Calculated properties

| Compound | Symmetry | Method | Result |
|---|---|---|---|
| Ga3ZnFe4 | R-3m | HSE | volume of the unit cell (hexagonal axes) 327.6 Å³; number of atoms in the cell 24; volume per atom 13.65 Å³ |
| K7BaW8O24 | Pm-3m | r²SCAN | cell volume V (Z = 1) 488.8 Å³ |
| orthorhombic MnTbO3 | - | vdW-DF-cx | unit cell volume 223.0 Å³; number of atoms in the cell 20 |
| Nb3Ta3C2As4 | P-3m1 | rSCAN | unit cell volume 185.3 Å³; number of atoms in the cell 12 |
| GaCaSi | Imma | GGA-PBEsol | cell volume V (Z = 4) 224.3 Å³; volume per atom 18.69 Å³ |
| Sc2TeSeCl2 | C2/c | HSE06+D3 | conventional cell volume 652.6 Å³; number of formula units Z 4 |
| HgCN2 | R-3m | PET-MAD-S 1.6 (machine-learned potential) | cell volume V (hexagonal axes) 168.2 Å³; number of atoms in the cell 12 |
| GaInPSb | P3m1 | SevenNet-l3i5 (machine-learned potential) | unit cell volume 112.5 Å³; number of formula units Z 1 |
| BiCu3O8Se2Cl | Pmmn | HSE | conventional cell volume 453.3 Å³; number of atoms in the cell 30 |
| La3Au3Bi4 | I-43d | PET-OMat-S (machine-learned potential) | unit cell volume 1138 Å³; number of formula units Z 4 |
| MoMgRa2O6 | P6_3mc | r²SCAN | unit cell volume (Z = 2) 290.4 Å³ |
| Rh5FeTi2B2 | P4/mbm | r²SCAN | conventional cell volume (20 atoms) 250.8 Å³; volume per atom 12.54 Å³ |